Simulation summary

Fr2TeSe8 (space group P-1) by r2SCAN+rVV10 → field gradient Vzz (Fr) -5.76 ×10²¹ V/m², field gradient's asymmetry (Fr) 0.41, field gradient Vzz (Te) -105 ×10²¹ V/m², field gradient's asymmetry (Te) 0.08
C₆H₅AgN₂O₂S (space group P2₁2₁2₁, No. 19) by r2SCAN+rVV10 → computed least direct gap 2.30 eV